Computed values

Compound; Space group; Theory; Remark; Magnetic moment [μB per formula unit]
ZrMgAs2Se6; C2/m, monoclinic; r2SCAN+rVV10; -; 0.00
MgCa2Li; Pm-3m, cubic; r2SCAN; -; 0.00
Ga3Al2O6(AsO4); R-3; r2SCAN+rVV10; -; 0.00
PuK2Rb3O6; C2/m, monoclinic; r2SCAN+U; -; 1.00
SnScGd; I4/mmm, tetragonal; PBEsol; another spin order may be lower; 7.78
SmKO2; R-3m, rhombohedral; r2SCAN; 4f moments left out; 0.00
BaTe2O5; P2/c, monoclinic; r2SCAN; -; 0.00
Tl4Rh6Sr; P-6m2, hexagonal; r2SCAN; -; 0.00
U2O2Te; I4/mmm, tetragonal; PBEsol; -; 5.94
Zn2Mg2Ba; I4/mmm, tetragonal; r2SCAN; -; 0.00
RhGeSe; P21/c, monoclinic; r2SCAN; -; 0.00
CuCo2Pt6W3; Cmmm, orthorhombic; PBEsol; another spin order may be lower; 4.45
BiSbSe4; Cm, monoclinic; r2SCAN+rVV10; -; 0.00
Mn2FeRh2CoAl2; P-4m2; AM05; another spin order may be lower; 7.03
BaRhF6; R-3m; r2SCAN; -; 1.00
MnTlRbSe2; C2/m, monoclinic; r2SCAN+rVV10; -; 0.00
Ga4PdCr6; P4/mmm, tetragonal; r2SCAN; -; 0.00
GaFeTi; I4mm, tetragonal; LDA; another spin order may be lower; 0.92
MnLi2Cl6; P42/mnm, tetragonal; PBE; -; 3.00
MgMnFe; Amm2; r2SCAN; -; 0.00
GeSi3; P-4m2; r2SCAN+rVV10; -; 0.00
PbTl4Te3; I4/mcm, tetragonal; r2SCAN+rVV10; -; 0.00
PtMn4Ta; F-43m, cubic; r2SCAN; -; 0.00
NiPbF8; R-3, rhombohedral; r2SCAN+rVV10; -; 0.00